Crystal & Space group & Method & Remark & Magnetic moment per formula unit [μB] \\
\hline
LiY$_2$CI$_2$ & P$\bar{3}$m1 & r²SCAN & - & 0.00 \\
CoPt$_4$Ni$_4$ & I4/mmm & LDA (VWN) & another spin order may be lower & 5.58 \\
Ti$_3$Fe$_2$Rh$_3$Sn$_3$ & P3m1 & GGA-PBEsol & - & 0.00 \\
Fe5Ga2Ge & I4/mmm & TASK & other calculations of this phase find no net moment & 12.06 \\
Ti4GaN2H & P3m1 & GGA-PBEsol & - & 0.00 \\
Ni$_4$Be$_3$Ge & Im$\bar{3}$m & r²SCAN & - & 0.00 \\
MnCoPt$_2$Ni$_2$ & P2 & GGA-PBEsol & - & 0.00 \\
Cs$_2$ReFBr$_5$ & I4mm & HSE & not the ground state & 3.00 \\
BaScON & P4/nmm & r²SCAN & - & 0.00 \\
Sc$_2$WRe$_5$N$_{12}$ & Amm2 & r²SCAN & - & 0.00 \\
NiGeO$_3$ & R3c & r2SCAN+U & - & 0.00 \\
LiFeF$_6$ & R$\bar{3}$ & HSE & other calculations of this phase find no net moment & 3.00 \\
KFeO2 & C2/c & r2SCAN+U & - & 0.00 \\
VCrMnSi & F$\bar{4}$3m & GGA-PBEsol & - & 1.80 \\
cubic SrZrO3 & Pm-3m & r²SCAN & - & 0.00 \\
UPdGe & P-62m & r²SCAN & another spin order may be lower & 2.93 \\